Formula, Space group, System, Theory, Remark, Computed band gap Eg [eV]
Sr₂GaSbSe₅, "Cmc2₁, No. 36", -, DFT-HSE06, -, 1.34
Ca3LaSe4, I4/mmm, -, r2SCAN+rVV10, -, 0.00
Ag₄Ir₃W(SO₄)₈, "P-1, No. 2", -, r2SCANh, -, 2.08
MgCd2ZnTe4, I-4, -, r2SCANh, -, 2.23
ZrTiPd₂Si₂, "P-4m2, No. 115", -, DFT-HSE06, -, 1.05
Mn₂NiSi, "F-43m, No. 216", -, DFT-r2SCAN, -, 0.00
Bi₃InS₆, "P2₁/m, No. 11", "(0 1 0) facet, film thickness 4.0 Å", DFT (LDA), -, 1.29
Al₃SbP₂, "I-4m2, No. 119", -, r2SCAN+rVV10, -, 1.25
Cu₈Ga₇RuO₁₆, "P1, No. 1", -, DFT-HSE06, -, 0.95
Dy3Mg8, R-3m, -, r2SCAN+rVV10, 4f levels left out, 0.00
1T-manganese diselenide, -, -, HSEsol, -, 0.00
Hf2Pd2Au, Cmcm, "(110) surface, 9.3 Å film", HSE03, -, 0.00